Computed values

r²SCAN gives Sc$_{2}$Au$_{2}$Al (space group P4/mbm, tetragonal) an E_above_hull of 74 meV/atom, an E$_{coh}$ per atom of 4.46 eV/atom, a density of states at the Fermi level of 0.61 per eV per atom, a bare Sommerfeld coefficient of 7.15 mJ/(mol K²), a ρ of 8.74 g/cc and a SOC-corrected formation energy of -0.800 eV/atom.